Calculated properties

Formula & Symmetry & Functional & Result \\
\hline
VCo2Ni & P4/mmm & DFT-r2SCAN & volume of the conventional unit cell (Z = 1) 43.52 Å³; volume per atom 10.88 Å³ \\
cubic ZrO₂ & Fm-3m & DFT-PBE & unit cell volume (12 atoms) 135.1 Å³ \\
B2 TaRu & Pm-3m & SCAN & volume of the unit cell (2 atoms) 30.98 Å³ \\
PbSnS₄ & I-4 & DFT (LDA) & conventional cell volume 308.1 Å³; number of formula units Z 2; volume per atom 25.68 Å³ \\
Mn₃Ta₇B₈ & P6/mmm & DFT-PBE & volume of the conventional unit cell 197.1 Å³; number of formula units Z 1; volume per atom 10.95 Å³ \\
Zn₄Cd₃S₇ & R3m & PET-OMat-S (machine-learned potential) & unit cell volume (hexagonal axes) 951.4 Å³; number of atoms in the cell 42 \\
W₁₂O₃₅S & P4mm & DFT-HSE06 & conventional cell volume (Z = 1) 709.0 Å³; volume per atom 14.77 Å³ \\
Al₃PAs₂ & P3m1 & GFN1-xTB (tight binding) & conventional cell volume (Z = 1) 129.1 Å³ \\
KGeI₂Cl & P2₁/m & r²SCAN+rVV10 & volume of the unit cell 377.2 Å³; number of atoms in the cell 10 \\
MoNiSrBaO₆ & F-43m & MACE-MPA-0 (machine-learned potential) & conventional cell volume 528.6 Å³; number of formula units Z 4; volume per atom 13.21 Å³ \\
Mg₄S₂SeTe & R3m & DFT-PBEsol & unit-cell volume (hexagonal axes) 621.2 Å³; number of formula units Z 3 \\
AgCu & P-3m1 & PET-OMat-S (machine-learned potential) & unit cell volume (4 atoms) 60.02 Å³ \\
HgCdSTe & P3m1 & DFT (LDA) & cell volume 113.8 Å³; number of formula units Z 1 \\
InSbO₃ & Pnma & HSE06+D3 & cell volume V 275.4 Å³; number of atoms in the cell 20 \\
KOsTeO6 & P312 & DFT-r2SCAN & unit cell volume 140.8 Å³; number of atoms in the cell 9 \\
GdB₆ & Pm-3m & DFT-PBEsol & cell volume V 68.30 Å³; number of formula units Z 1 \\
CuY₂KS₄ & Cmcm & r²SCAN+rVV10 & volume of the conventional unit cell 716.8 Å³; number of atoms in the cell 32; volume per atom 22.40 Å³ \\
ordered Ca₂In₀.₅Ga₂.₅Si & Imm2 & r²SCAN+D3(BJ)-ATM & unit cell volume (24 atoms) 545.8 Å³ \\
Ta₃B₄ & Immm & DFT-r2SCAN & volume of the conventional unit cell (14 atoms) 144.6 Å³ \\
CdCs₂ClI₃ & Immm & DFT-r2SCAN & conventional cell volume (14 atoms) 618.2 Å³; volume per atom 44.16 Å³ \\
WZr₄Ge₃ & I4/mcm & PET-OMat-S (machine-learned potential) & volume of the unit cell (Z = 4) 594.6 Å³ \\
Al₂PbSe₂S₂ & Cccm & HSEsol & volume of the conventional unit cell 671.7 Å³; number of formula units Z 4 \\
CdBeSe₂ & I-42d & DFT-PBEsol & unit cell volume 346.6 Å³; number of atoms in the cell 16 \\
Rh₂Ta & C2/m & DFT-r2SCAN & volume of the conventional unit cell (Z = 4) 180.0 Å³ \\
MoTiCN & R3m & DFT-PBEsol & unit cell volume (hexagonal axes) 117.7 Å³; number of atoms in the cell 12; volume per atom 9.808 Å³ \\
Mg₃BaC₄N₈ & R-3m & DFT-PBEsol & unit cell volume (hexagonal axes, Z = 3) 615.2 Å³ \\
Zn₃Zr₄Y₂N₃ & C2/c & DFT-r2SCAN & cell volume V (48 atoms) 810.7 Å³ \\
BaSr2Zn4 & Immm & PET-OMat-S (machine-learned potential) & unit-cell volume 433.0 Å³; number of atoms in the cell 14 \\
CdTe & Cm & DFT-PBEsol & unit-cell volume 410.1 Å³; number of atoms in the cell 12 \\
Ag2Cu3NiSn2 & Pm & DFT-PBE & volume of the unit cell 127.6 Å³; number of atoms in the cell 8; volume per atom 15.95 Å³ \\
AgLa₂CsSe₄ & Cmcm & r²SCAN+rVV10 & volume of the conventional unit cell (Z = 4) 995.5 Å³ \\
Al₃PtWNb & R3m & MACE-MPA-0 (machine-learned potential) & unit cell volume (hexagonal axes) 269.0 Å³; number of formula units Z 3 \\